Simulation summary

r²SCAN run on MnAl3Ge in Cmcm finished: cell volume = 689.6 Å³, number of formula units Z = 8
vdW-DF2 run on Tl2NbO3F in I4mm finished: unit cell volume (Z = 2) = 257.4 Å³, volume per atom = 18.39 Å³